Computed values

- WTeS (P-3m1): strained cells' stresses (r2SCAN+rVV10) longitudinal elastic constant supplied to AMSET 78 GPa
- hexagonal OSeSrZn (P6_3mc), temperature: 600, bands: hse06, carriers: holes, doping: 19: strained cells' stresses (r2SCAN+rVV10) longitudinal elastic constant supplied to AMSET 108 GPa
- orthorhombic AgBiNa2 (Cmcm), temperature: 600, bands: hse06, carriers: electrons, doping: 19: strained cells' stresses (r2SCAN+rVV10) longitudinal elastic constant supplied to AMSET 46 GPa
- rhombohedral Ba3(AsO4)2 (barium arsenate) (R-3m), temperature: 900, bands: hse06, carriers: electrons, doping: 19: strained cells' stresses (r2SCAN) longitudinal elastic constant supplied to AMSET 126 GPa